HSE12 predicts that trigonal BaOsCoO6 in P312, #149 (remark: other calculations of this phase find no net moment) has a total spin moment of 1.00 μB/formula unit.
r2SCAN predicts that Ba3SrSnO6 in R-3c has a total spin moment of 0.00 μB/formula unit.
r2SCAN gives monoclinic GdCuS2 in P21/c, #14 (remark: other calculations of this phase find no net moment) a total spin moment of 7.0 μB/formula unit.
r²SCAN+U predicts that monoclinic Ni5F12 in C2/m, #12 (remark: the magnetic order is undecided) has a total spin moment of 0.00 μB/formula unit.